Simulation summary

With r2SCAN, we obtain for MnCrNbTa (F-43m) a per-atom electron population of the occupied Ta(5d) states of 4.0, an occupied Ta 5d band center relative to the Fermi level of -2.30 eV, a per-atom electron population of the occupied Nb(4d) states of 4.3, an occupied Nb 4d band center relative to the Fermi level of -2.39 eV, a per-atom electron population of the occupied Cr(3d) states of 5.2 and an occupied Cr 3d band center relative to the Fermi level of -1.50 eV. With r2SCAN, we obtain for tetragonal Lu$_2$Ge$_2$O$_7$ a per-atom electron population of the occupied Lu(5d) states of 1.1, an occupied Lu 5d band centre relative to the VBM of -2.57 eV, a per-atom electron population of the occupied Lu(4f) states of 14, an occupied Lu 4f band centre relative to the VBM of -1.34 eV, a per-atom electron population of the occupied Ge(4s) states of 0.5 and an occupied Ge 4s band centre relative to the VBM of -6.78 eV. Calculations on Ca$_2$Te$_3$O$_8$ (C2/c) with r2SCAN yield a per-atom electron population of the occupied Te(5s) states of 1.3, an occupied Te 5s band centre relative to the VBM of -7.84 eV, a per-atom electron population of the occupied Te(5p) states of 1.9, an occupied Te 5p band centre relative to the VBM of -3.73 eV, a per-atom electron population of the occupied O(2p) states of 5.1 and an occupied O 2p band centre relative to the VBM of -2.12 eV. With r2SCAN, we obtain for Ga$_8$Zn$_3$La$_3$ (C2/m) a per-atom electron population of the occupied La(5d) states of 2.4, an occupied La 5d band center relative to the Fermi level of -2.45 eV, a per-atom electron population of the occupied La(4f) states of 0.2, an occupied La 4f band center relative to the Fermi level of -1.65 eV, a per-atom electron population of the occupied Zn(3d) states of 9.9 and an occupied Zn 3d band center relative to the Fermi level of -7.52 eV. Calculations on CuLaGeN (P4/nmm) with r2SCAN yield a per-atom electron population of the occupied Ge(4s) states of 1.3, an occupied Ge 4s band center relative to the Fermi level of -8.85 eV, a per-atom electron population of the occupied Ge(4p) states of 2.8, an occupied Ge 4p band center relative to the Fermi level of -3.59 eV, a per-atom electron population of the occupied N(2p) states of 4.0 and an occupied N 2p band center relative to the Fermi level of -3.51 eV. Calculations on Pu$_2$PdRbS$_4$ (Cmcm) with r2SCAN yield a per-atom electron population of the occupied Rb(4p) states of 6.0, an occupied Rb 4p band center relative to the Fermi level of -11.07 eV, a per-atom electron population of the occupied Pd(4d) states of 9.1, an occupied Pd 4d band center relative to the Fermi level of -2.62 eV, a per-atom electron population of the occupied Pu(6d) states of 2.1 and a per-atom electron population of the occupied Pu(5f) states of 5.3. With r2SCAN, we obtain for UAc$_2$Sr$_3$N$_6$ (C2/m) a per-atom electron population of the occupied Ac(6d) states of 1.5, an occupied Ac 6d band centre relative to the VBM of -1.97 eV, a per-atom electron population of the occupied Ac(5f) states of 0.5, an occupied Ac 5f band centre relative to the VBM of -2.18 eV, a per-atom electron population of the occupied U(6d) states of 2.2 and an occupied U 6d band centre relative to the VBM of -2.32 eV. Calculations on Sn$_2$ZnNa$_6$ (C2/m) with r2SCAN yield a per-atom electron population of the occupied Zn(3d) states of 10, an occupied Zn 3d band centre relative to the VBM of -7.57 eV, a per-atom electron population of the occupied Sn(5s) states of 1.7, an occupied Sn 5s band centre relative to the VBM of -6.96 eV, a per-atom electron population of the occupied Sn(5p) states of 4.1 and an occupied Sn 5p band centre relative to the VBM of -1.48 eV. Calculations on Sn$_3$In$_4$Mg (Immm) with r2SCAN yield a per-atom electron population of the occupied In(5s) states of 1.3, an occupied In 5s band center relative to the Fermi level of -4.77 eV, a per-atom electron population of the occupied In(5p) states of 1.9, an occupied In 5p band center relative to the Fermi level of -3.64 eV, a per-atom electron population of the occupied Sn(5s) states of 1.7 and an occupied Sn 5s band center relative to the Fermi level of -6.63 eV. With r2SCAN, we obtain for AlCu$_5$Si$_2$ (Pbam) a per-atom electron population of the occupied Cu(3d) states of 9.7, an occupied Cu 3d band center relative to the Fermi level of -3.97 eV, a per-atom electron population of the occupied Al(3p) states of 2.5, an occupied Al 3p band center relative to the Fermi level of -5.38 eV, a per-atom electron population of the occupied Si(3p) states of 3.3 and an occupied Si 3p band center relative to the Fermi level of -4.56 eV. With r2SCAN, we obtain for Sn$_2$In$_6$Zn (C2/m) a per-atom electron population of the occupied Sn(5s) states of 1.6, an occupied Sn 5s band center relative to the Fermi level of -6.68 eV, a per-atom electron population of the occupied Sn(5p) states of 2.6 and an occupied Sn 5p band center relative to the Fermi level of -3.22 eV. With r2SCAN, we obtain for PtGd$_2$SrO$_5$ (P4/mbm) a per-atom electron population of the occupied O(2p) states of 5.0 and an occupied O 2p band centre relative to the VBM of -3.23 eV. With r2SCAN, we obtain for GaCu$_8$Ge$_2$ (Immm) a per-atom electron population of the occupied Cu(3d) states of 9.7, an occupied Cu 3d band center relative to the Fermi level of -3.40 eV, a per-atom electron population of the occupied Ga(4s) states of 1.3, an occupied Ga 4s band center relative to the Fermi level of -7.44 eV, a per-atom electron population of the occupied Ga(4p) states of 3.0 and an occupied Ga 4p band center relative to the Fermi level of -3.80 eV. With r2SCAN+U+rVV10, we obtain for NiAg$_6$Cl$_{12}$ (R-3) a per-atom electron population of the occupied Ag(4d) states of 9.6, an occupied Ag 4d band center relative to the Fermi level of -2.94 eV, a per-atom electron population of the occupied Ni(3d) states of 8.3, an occupied Ni 3d band center relative to the Fermi level of -3.52 eV, a per-atom electron population of the occupied Cl(3p) states of 5.5 and an occupied Cl 3p band center relative to the Fermi level of -2.74 eV. Calculations on HgTl$_3$Cs$_3$Br$_8$ (R-3m) with r2SCAN+rVV10 yield a per-atom electron population of the occupied Cs(5p) states of 6.0, an occupied Cs 5p band centre relative to the VBM of -7.12 eV, a per-atom electron population of the occupied Tl(6s) states of 2.0, an occupied Tl 6s band centre relative to the VBM of -3.37 eV, a per-atom electron population of the occupied Tl(6p) states of 0.8 and a per-atom electron population of the occupied Hg(5d) states of 10. Calculations on Li4GeTcO6 (C2) with r2SCAN yield a per-atom electron population of the occupied Ge(4s) states of 0.6, an occupied Ge 4s band centre relative to the VBM of -8.35 eV, a per-atom electron population of the occupied Ge(4p) states of 0.9, an occupied Ge 4p band centre relative to the VBM of -5.81 eV, a per-atom electron population of the occupied Tc(4d) states of 4.8 and an occupied Tc 4d band centre relative to the VBM of -3.29 eV. With r2SCAN, we obtain for Na4Al3Ge3O12Br (P-43n) a per-atom electron population of the occupied O(2p) states of 5.2, an occupied O 2p band centre relative to the VBM of -1.85 eV, a per-atom electron population of the occupied Br(4p) states of 5.7 and an occupied Br 4p band centre relative to the VBM of -0.03 eV. With r2SCAN, we obtain for Ac$_2$CN$_2$S$_2$ (C2/m) a per-atom electron population of the occupied N(2p) states of 3.8, an occupied N 2p band centre relative to the VBM of -3.38 eV, a per-atom electron population of the occupied S(3p) states of 4.6 and an occupied S 3p band centre relative to the VBM of -1.01 eV. With r2SCAN+U, we obtain for FeSr$_3$Ge$_2$O$_9$ (P-3m1) a per-atom electron population of the occupied O(2p) states of 5.1 and an occupied O 2p band center relative to the Fermi level of -2.36 eV. Calculations on MnMg$_{30}$BiO$_{32}$ (P4/mmm) with r2SCAN+U yield a per-atom electron population of the occupied Bi(6s) states of 1.8, an occupied Bi 6s band centre relative to the VBM of -11.45 eV, a per-atom electron population of the occupied Bi(6p) states of 2.0, an occupied Bi 6p band centre relative to the VBM of -6.31 eV, a per-atom electron population of the occupied Mn(3d) states of 5.2 and an occupied Mn 3d band centre relative to the VBM of -5.72 eV. With r2SCAN, we obtain for AcRhSbO6 (P-31c) a per-atom electron population of the occupied Rh(4d) states of 6.9, a per-atom electron population of the occupied Ac(6d) states of 0.9 and a per-atom electron population of the occupied Ac(5f) states of 0.4. With r2SCAN+rVV10, we obtain for Al$_2$RbBr$_8$ (C2/m) a per-atom electron population of the occupied Rb(4p) states of 6.0, an occupied Rb 4p band center relative to the Fermi level of -9.50 eV, a per-atom electron population of the occupied Al(3p) states of 1.6, a per-atom electron population of the occupied Br(4p) states of 5.4 and an occupied Br 4p band center relative to the Fermi level of -1.61 eV. Calculations on NiZn$_2$SeO$_6$ (C2/c) with r2SCAN+U yield a per-atom electron population of the occupied O(2p) states of 5.0 and an occupied O 2p band centre relative to the VBM of -3.42 eV. With r2SCAN+rVV10, we obtain for C$_4$H$_{16}$In$_2$N$_2$S$_7$Sb$_2$ (C2/c) a per-atom electron population of the occupied C(2p) states of 3.1, an occupied C 2p band centre relative to the VBM of -5.72 eV, a per-atom electron population of the occupied S(3p) states of 4.7 and an occupied S 3p band centre relative to the VBM of -1.68 eV.